Y₃Ga₂Sn₃ (#63) | DFT (r2SCAN) | electrons per atom (filled shells, Y 4d) 2.2 | band centre from the Fermi level (filled shells, Y 4d) -2.32 eV | electrons per atom (filled shells, Ga 4s) 1.2 | band centre from the Fermi level (filled shells, Ga 4s) -6.27 eV | electrons per atom (filled shells, Ga 4p) 2.1 | band centre from the Fermi level (filled shells, Ga 4p) -3.00 eV
Ag6ZnGa5 (C2/m) | DFT (r2SCAN) | electrons per atom (filled shells, Ag 4d) 9.8 | band centre from the Fermi level (filled shells, Ag 4d) -5.35 eV | electrons per atom (filled shells, Zn 3d) 10 | band centre from the Fermi level (filled shells, Zn 3d) -7.74 eV | electrons per atom (filled shells, Ga 4s) 1.3 | band centre from the Fermi level (filled shells, Ga 4s) -6.10 eV
Ba₂RhCuZn₆ (#225) | DFT (r2SCAN) | electrons per atom (filled shells, Ba 5p) 6.0 | band centre from the Fermi level (filled shells, Ba 5p) -14.21 eV | electrons per atom (filled shells, Rh 4d) 8.9 | band centre from the Fermi level (filled shells, Rh 4d) -2.65 eV | electrons per atom (filled shells, Cu 3d) 9.8 | band centre from the Fermi level (filled shells, Cu 3d) -3.71 eV
Nd₂MgNi₂ (#127) | DFT (r2SCAN) | electrons per atom (filled shells, Nd 5d) 2.5 | band centre from the Fermi level (filled shells, Nd 5d) -1.94 eV | electrons per atom (filled shells, Ni 3d) 8.9 | band centre from the Fermi level (filled shells, Ni 3d) -1.69 eV
YRh₂Al (#225) | DFT (r2SCAN) | electrons per atom (filled shells, Y 4d) 2.2 | band centre from the Fermi level (filled shells, Y 4d) -3.25 eV | electrons per atom (filled shells, Rh 4d) 8.4 | band centre from the Fermi level (filled shells, Rh 4d) -2.84 eV | electrons per atom (filled shells, Al 3p) 2.0 | band centre from the Fermi level (filled shells, Al 3p) -3.43 eV
TlNiAtO₆ (#149) | r2SCAN+U | electrons per atom (filled shells, Tl 6s) 0.8 | band centre from the Fermi level (filled shells, Tl 6s) -5.89 eV | electrons per atom (filled shells, Tl 6p) 0.7 | band centre from the Fermi level (filled shells, Tl 6p) -3.85 eV | electrons per atom (filled shells, Ni 3d) 8.1 | band centre from the Fermi level (filled shells, Ni 3d) -2.61 eV
La₂Pd₄As₃Te (#115) | DFT (r2SCAN) | electrons per atom (filled shells, Te 5p) 4.0 | band centre from the Fermi level (filled shells, Te 5p) -4.74 eV
Rb₂Zn(N₃)₄ (#29) | DFT (r2SCAN) | electrons per atom (filled shells, Rb 4p) 6.0 | band centre from the valence band top (filled shells, Rb 4p) -9.41 eV | electrons per atom (filled shells, Zn 3d) 9.9 | band centre from the valence band top (filled shells, Zn 3d) -5.03 eV | electrons per atom (filled shells, N 2p) 3.3 | band centre from the valence band top (filled shells, N 2p) -4.20 eV